DFT results

r²SCAN+rVV10 predicts that 1T-SnSe$_2$ has a volume of the conventional unit cell of 78.99 Å³ and a number of atoms in the cell of 3. r2SCAN meta-GGA predicts that monoclinic SbSO$_3$F (No. 11) has a volume of the conventional unit cell (Z = 2) of 200.7 Å³ and a volume per atom of 16.72 Å³. r2SCAN meta-GGA predicts that Na2MgMoO5 (P4/nmm) has a volume of the conventional unit cell of 241.9 Å³, a number of atoms in the cell of 18 and a volume per atom of 13.44 Å³. DFT-LDA predicts that Hf$_2$Y$_2$O$_7$ pyrochlore has a volume of the conventional unit cell (88 atoms) of 1097 Å³. r2SCAN meta-GGA gives orthorhombic Zn$_3$Pd$_2$Ba (No. 63) a volume of the conventional unit cell (Z = 4) of 478.3 Å³. r2SCAN meta-GGA gives orthorhombic ZrSc$_3$N$_4$ (No. 65) a volume of the conventional unit cell (16 atoms) of 185.0 Å³. r²SCAN+rVV10 predicts that trigonal AlCaGeCl$_7$ (No. 143) has a volume of the conventional unit cell of 309.6 Å³ and a number of atoms in the cell of 10. SevenNet-0 (machine-learned potential) gives Sc4AlN5 (C2/m) a volume of the conventional unit cell (20 atoms) of 217.8 Å³. r2SCAN meta-GGA gives VZrCN (I41md) a volume of the conventional unit cell of 173.0 Å³ and a number of formula units Z of 4. r2SCAN meta-GGA gives monoclinic MgCuBiS$_3$ (No. 11) a volume of the conventional unit cell (Z = 2) of 240.1 Å³. PET-OMAD-S+D3(BJ) (machine-learned potential) gives CuPt-ordered In$_{0.5}$Ga$_{0.5}$Sb a volume of the conventional unit cell (hexagonal axes) of 364.8 Å³ and a number of atoms in the cell of 12. r2SCAN meta-GGA predicts that trigonal Th$_2$CmO$_6$ (No. 164) has a volume of the conventional unit cell (9 atoms) of 127.8 Å³. r²SCAN+rVV10 predicts that delta-BiB$_3$O$_6$ has a volume of the conventional unit cell (40 atoms) of 349.2 Å³. GGA-PBE gives monoclinic Ni$_2$Pt$_2$GeSi$_3$ (No. 6) a volume of the conventional unit cell of 113.4 Å³ and a number of formula units Z of 1. r²SCAN+rVV10 gives monoclinic PbAg$_2$O$_2$ (No. 15) a volume of the conventional unit cell (20 atoms) of 341.2 Å³ and a volume per atom of 17.06 Å³. PET-OMat-S (machine-learned potential) gives rhombohedral Al$_4$NiYGe$_2$ (No. 166) a volume of the conventional unit cell (hexagonal axes) of 451.5 Å³ and a number of atoms in the cell of 24. Stillinger-Weber (force field) gives trigonal ZnHgSSe (No. 156) a volume of the conventional unit cell of 95.07 Å³, a number of formula units Z of 1 and a volume per atom of 23.77 Å³. revTPSS gives tetragonal TiSi$_4$C$_5$ (No. 82) a volume of the conventional unit cell (20 atoms) of 217.8 Å³. r²SCAN+rVV10 gives rhombohedral Sn$_5$In$_6$Ni$_6$Co$_3$Rb$_2$ (No. 166) a volume of the conventional unit cell (hexagonal axes) of 1344 Å³ and a number of formula units Z of 3. GGA-PBEsol predicts that monoclinic LiNa$_2$O$_3$ (No. 8) has a volume of the conventional unit cell of 302.2 Å³ and a number of atoms in the cell of 24. GGA-PBEsol predicts that rhombohedral NbTaC$_2$ (No. 166) has a volume of the conventional unit cell (hexagonal axes) of 131.8 Å³ and a number of formula units Z of 3. r²SCAN+rVV10 predicts that orthorhombic YBa$_3$Se$_4$ (No. 65) has a volume of the conventional unit cell (16 atoms) of 513.9 Å³. revPBE predicts that AuAgZn2 (Fm-3m) has a volume of the conventional unit cell (Z = 4) of 262.7 Å³. r2SCAN meta-GGA predicts that trigonal ordered Hf$_{0.25}$Ti$_{0.5}$Zr$_{0.25}$N (No. 156) has a volume of the conventional unit cell (8 atoms) of 85.58 Å³.